DFT results

- LiInBr2 (#62): r2SCAN+rVV10 occupation n_5s per In atom 1.9, mean energy of the filled indium 5s states measured from the valence band edge -2.46 eV, occupation n_5p per In atom 0.9, occupation n_4p per Br atom 5.5, mean energy of the filled bromine 4p states measured from the valence band edge -2.31 eV
- C9H12N4S2 (#43): r2SCAN+rVV10 E above hull 183 meV atom⁻¹, crystal binding energy relative to isolated atoms 4.60 eV atom⁻¹, crystal density 1.53 g/cc
- Mg14AlSi (#38): r2SCAN meta-GGA Al-site V_zz 1.81 ×10²¹ V/m², aluminum electric field gradient (EFG) asymmetry parameter 0.29, Al quadrupolar coupling magnitude 6.41 MHz, frequency of the uppermost Al NQR line 1.89 MHz, Si-site V_zz 0.74 ×10²¹ V/m², silicon electric field gradient (EFG) asymmetry parameter 0.34
- Ba3Sr2CaTe6 (#12), evaluated at temperature T = 600 K: r2SCAN+rVV10 50% quantile of the κ_L-weighted phonon frequency distribution for a 100 nm grain size 48 cm⁻¹, 90% quantile of the κ_L-weighted phonon frequency distribution for a 100 nm grain size 86 cm⁻¹
- HfZrCu2 (#99): HSE06 hybrid DFT formation energy -0.14 eV atom⁻¹
- Sc2RuRh (#123): r2SCAN meta-GGA d_NN(Sc–Ru) 2.75 angstrom, d_NN(Sc–Rh) 2.79 angstrom
- SrMgPt2Ga4 (#38): r2SCAN meta-GGA stiffness coefficient c11 103 GPa, stiffness coefficient c12 85.9 GPa, stiffness coefficient c13 44.4 GPa, stiffness coefficient c22 157 GPa, stiffness coefficient c23 52.7 GPa, stiffness coefficient c33 106 GPa
- LaPd2Si (Cmcm): r2SCAN meta-GGA wavelength of the dip in reflectivity 560 nm, reflectance at the dip 41 %
- Sr2AlInBi4 (#123), superlattice with a 1 + 1 repeat: r2SCAN meta-GGA (remark: doubtful: the k-mesh, or the interpolation on it, may be too coarse) N(E) within ~0.4 eV of E_F 0.474 states/eV per atom
- LaYCr2O8 (#119): r2SCAN+U fully spin-polarised energy range at the top of the valence band 2.18 eV, spin splitting between the conduction band edges 0.74 eV
- Cd2TeSe (#115), fluorine atom occupying a tellurium lattice site: r2SCAN+rVV10 with HSE06 band edges (-1/+1) CTL above the VBM 1.11 eV, (-1/+1) CTL below the CBM 0.24 eV
- SrZrTaIr2 (#119): r2SCAN meta-GGA ε″ (interband, 3 eV) 12, ε″ (interband, 5 eV) 11
- InZrS2 (#166): r2SCAN+rVV10 average QTAIM charge of In 0.35 e, average QTAIM charge of Zr 2.04 e, average QTAIM charge of S -1.19 e
- K2LiBO3 (#5): r2SCAN meta-GGA bulk modulus B 49 GPa
- BaSr3S4 (#123): HSE06 hybrid DFT mean atomic volume 29.0 Å^3/atom
- CsIrCl6 (#166): r2SCAN meta-GGA Curie temp. 165 K, magnetic transition temperature from mean-field theory (MFT) 215 K, asymptotic Curie temperature 215 K, spin wave (SW) bandwidth W_SW 78 meV